Computed values

Rb2HfF6 (P-3m1)
functional: DFT (r2SCAN)
high-frequency dielectric constant: 2.13
wavenumber of the softest optical phonon: 47 cm^-1
ω_max(Γ) with LO–TO splitting: 589 cm^-1
greatest of the three principal refractive indices: 1.47
largest principal component of the Born dynamical charge on hafnium: 4.37 e